crystal, space group, functional, volume-normalised absorption cross-section of a small spherical particle in water over 400–700 nm [μm²/μm³], volume-normalised absorption cross-section of a small spherical particle in water over 700–1350 nm [μm²/μm³]
Cs2Rb4Au2O (cesium rubidium gold oxide), I4/mmm, r2SCAN, 5.3, 32
Rh3CuGa4 intermetallic, I4/mmm, r2SCAN, 17, 5.4
Ni9InSi2 (nickel indium silicide), P4/mmm, r2SCAN, 18, 2.7
Yb5Au3, I4/mcm, r2SCAN, 24, 4.8
Zr6CN5, C2/m, r2SCAN, 54, 1.1
Sc4NiSi8 (scandium nickel silicide), Pmm2, r2SCAN, 13, 6.2
Y2CoIn intermetallic, P4/mmm, r2SCAN, 12, 6.5
Y8Pd24Al intermetallic, Pm-3m, r2SCAN, 11, 3.5